DFT results

r2SCAN meta-GGA run on hexagonal Al₆Sr₅ in P-6m2, hexagonal, N interstitial (Nᵢ) (remark: in a cell of 22 atoms) finished: E_bind (single N interstitial) = 1.65 eV, excess volume of the cell with one added N atom over the pristine cell = -1.6 Å^3
r2SCAN meta-GGA run on D88 pentatitanium trisilicide, N interstitial (Nᵢ) finished: E_bind (single N interstitial) = 3.91 eV, excess volume of the cell with one added N atom over the pristine cell = -2.6 Å^3, ΔM_tot of the cell on adding one N atom = 0.00 μB
r2SCAN meta-GGA run on triclinic calcium pyrovanadate in P-1, triclinic, N interstitial (Nᵢ) finished: E_bind (single N interstitial) = -3.32 eV, excess volume of the cell with one added N atom over the pristine cell = 5.4 Å^3, ΔM_tot of the cell on adding one N atom = 1 μB
r2SCAN meta-GGA run on hexagonal Ni₆NbZr in P-6m2, hexagonal, N interstitial (Nᵢ) finished: E_bind (single N interstitial) = 0.54 eV, excess volume of the cell with one added N atom over the pristine cell = 7.3 Å^3, ΔM_tot of the cell on adding one N atom = 0.00 μB